Calculated properties

## ScTe3 (No. 11)
HSE06 results
theoretical band gap in the presence of spin-orbit coupling: 0.00 eV

## La2Cu3Ga4Sn (No. 115)
r2SCAN results
theoretical band gap in the presence of spin-orbit coupling: 0.00 eV